With r²SCAN, we obtain for Ba$_{6}$Ru$_{3}$O$_{12}$Cl$_{2}$ in P$\bar{3}$m1 a net magnetic moment of 0.00 μB per formula unit.
With r²SCAN, we obtain for Sc$_{3}$Se$_{4}$ in Cmmm a magnetic moment per formula unit of 0.00 μB.
Calculations on Co$_{2}$PdTa$_{4}$Se$_{12}$ in C2/m with r²SCAN+rVV10 yield a net moment of 0.00 μB/formula unit.
Calculations on CuCrMnO$_{4}$ in Imma with PBE+U yield a total spin moment of 6.00 μB/formula unit.
Calculations on Co$_{4}$PtCu in P$\bar{6}$ with HSEsol (remark: another spin order may be lower) yield a net magnetic moment of 8.33 μB per formula unit.
With r²SCAN, we obtain for RbHg$_{2}$ in I4$_{1}$/amd a net moment per formula unit of 0.00 μB.
With HSE, we obtain for Ra$_{2}$HfO$_{4}$ in P2$_{1}$/c a magnetic moment per formula unit of 0.00 μB.
With r²SCAN, we obtain for La$_{2}$NbO$_{4}$ in I4/m a net moment of 0.00 μB per formula unit.
Calculations on SbFeO$_{3}$ in R3c with HSEsol yield a net magnetic moment per formula unit of 0.00 μB.
With r²SCAN, we obtain for Ca$_{2}$Mg$_{6}$ZnN$_{6}$ in P6$_{3}$/mmc a magnetic moment of 0.00 μB/formula unit.
Calculations on Hg$_{3}$As$_{4}$O$_{12}$Br$_{2}$ in P$\bar{1}$ with r²SCAN+rVV10 yield a total spin moment per formula unit of 0.00 μB.
With rVV10, we obtain for Ba$_{2}$Ag$_{2}$CoO$_{2}$Se$_{2}$ in I4/mmm (remark: other calculations of this phase find no net moment) a total spin moment of 2.26 μB/formula unit.
Calculations on MoFeCoSi in F-43m with GGA-PBEsol (remark: another spin order may be lower) yield a total spin moment per formula unit of 2.62 μB.
Calculations on GdWO$_{4}$Cl in C2/m with r²SCAN+rVV10 yield a total magnetic moment per formula unit of 0.00 μB.
Calculations on RbScSe$_{4}$ in P4/nbm with r²SCAN+rVV10 yield a net magnetic moment per formula unit of 0.00 μB.
With AM05, we obtain for NiAs-type chromium antimonide (remark: other calculations of this phase find no net moment) a magnetic moment of 2.53 μB/formula unit.
With LDA (VWN), we obtain for B2 CuTi a net magnetic moment of 0.70 μB per formula unit.
Calculations on ThZrF$_{8}$ in P$\bar{4}$2m with r²SCAN yield a magnetic moment per formula unit of 0.00 μB.
With r²SCAN, we obtain for Rb$_{2}$Mn$_{3}$O$_{4}$ in Ibam a total spin moment of 0.00 μB/formula unit.
With r²SCAN, we obtain for CaAlN in P4/nmm a total magnetic moment per formula unit of 0.00 μB.
With HSE, we obtain for KBaSrYTi$_{4}$O$_{12}$ in Pmm2 a magnetic moment per formula unit of 0.00 μB.
With GGA-PBE, we obtain for lithium sulfate in Cmcm a net magnetic moment of 0.00 μB/formula unit.
With PBE+U, we obtain for GdNiSi in P2$_{1}$/c (remark: another spin order may be lower) a net magnetic moment of 7.15 μB per formula unit.
Calculations on NaLi2In3Se3S3 in I212121 with r²SCAN+rVV10 yield a net magnetic moment of 0.00 μB/formula unit.